Simulation summary

compound, symmetry, system, method, remark, result
C, Fd-3m, Si on C's site next to interstitial H, r²SCAN, Si_C–H_i(0) is lower with its parts further apart, transition level above valence band (+1/0) 1.48 eV; transition level above valence band (0/-1) 3.21 eV
La2ZnPdO6, P21/c, La on Zn's site, DD-RSH-CAM, further charges may be stable, transition level above valence band (+1/0) 2.79 eV; transition level below conduction band (+1/0) 0.87 eV
AgCd2GaS4, Pmn21, "F on S's site, site 4b at 0.23 0.67 0.61", HSE, further charges may be stable, transition level above valence band (+1/-1) 2.18 eV; transition level below conduction band (+1/-1) 0.05 eV
monoclinic Cs2Pd(N3)4, "P21/c, No. 14", "missing N atom, at (0.16, 0.68, 0.63) on a 4e lattice site", DD-RSH-CAM, -, transition level above valence band (+1/0) 2.61 eV; transition level below conduction band (+1/0) 2.47 eV; transition level above valence band (0/-1) 4.73 eV; transition level below conduction band (0/-1) 0.35 eV
tetragonal AgMg2InSe4, "I-42m, No. 121", missing Mg atom, HSE, further charges may be stable, transition level above valence band (-1/-2) 1.02 eV; transition level below conduction band (-1/-2) 1.19 eV
orthorhombic Al4SnO7, "Pmn21, No. 31", "missing O atom, at (0.15, 0.2, 0.66) on the 4b Wyckoff position", r2SCAN with HSE06 band edges, further charges may be stable, transition level above valence band (+2/0) 2.65 eV; transition level below conduction band (+2/0) 2.02 eV
hexagonal MgCN2, "P63/mmc, No. 194", missing Mg atom, r2SCAN with HSE06 band edges, further charges may be stable, transition level above valence band (-1/-2) 1.70 eV; transition level below conduction band (-1/-2) 3.27 eV
triclinic C6H12O2, "P-1, No. 2", "missing H atom, crystallographic site 2i, (x, y, z) = (0.13, 0.22, 0.2)", r2SCAN+rVV10 with HSE06 band edges, -, transition level above valence band (+1/0) 1.69 eV; transition level below conduction band (+1/0) 5.43 eV; transition level above valence band (0/-1) 6.41 eV; transition level below conduction band (0/-1) 0.71 eV
monoclinic YSnF7, "P21/c, No. 14", substitutional Sb on the Sn site, r2SCAN with HSE06 band edges, -, transition level above valence band (+1/-1) 5.20 eV; transition level below conduction band (+1/-1) 2.46 eV
zircon-type HfSiO4, -, C in an interstitial position, HSE, further charges may be stable, transition level above valence band (+2/0) 3.16 eV; transition level below conduction band (+2/0) 4.07 eV; transition level above valence band (0/-1) 4.25 eV; transition level below conduction band (0/-1) 2.98 eV; transition level above valence band (-1/-2) 4.68 eV; transition level below conduction band (-1/-2) 2.56 eV
rhombohedral Cs2LiAl3F12, "R-3m, No. 166", "substitutional O on the F site, 18h site at (0.13, 0.87, 0.18)", r2SCAN with HSE06 band edges, -, transition level above valence band (+1/0) 1.49 eV; transition level below conduction band (+1/0) 8.12 eV; transition level above valence band (0/-1) 4.19 eV; transition level below conduction band (0/-1) 5.42 eV
Sr3W2O9, C2/c, interstitial O, HSE, further charges may be stable, transition level above valence band (0/-2) 2.08 eV; transition level below conduction band (0/-2) 2.22 eV